Q: What does PBEsol, at the ground state's structure give for GdSr3B3N6 in #166?
A: The predicted Ce³⁺ 5d level position below the host CBM is 0.48 eV.

Task: estimate the r2SCAN+U, at the ground state's structure result for LuBa2Si2O2S4F3 in #123.
Answer: predicted Ce³⁺ 5d level position below the host CBM 0.96 eV

Q: What does r2SCAN+U, at the ground state's structure give for tetragonal HfSrO3?
A: The predicted Ce³⁺ 5d level position below the host CBM is 0.38 eV.

Task: estimate the r2SCAN+U, at the ground state's structure result for Al3YS6 in #163.
Answer: predicted Ce³⁺ 5d level position below the host CBM 0.69 eV

Q: What does PBEsol, at the ground state's structure give for La4K5HO8 in #2 (site: La1)?
A: The predicted Ce³⁺ 5d level position below the host CBM is 0.99 eV.

Q: What does PBEsol, at the ground state's structure give for CaSrSiO4 in #14?
A: The predicted Ce³⁺ 5d level position below the host CBM is 0.47 eV.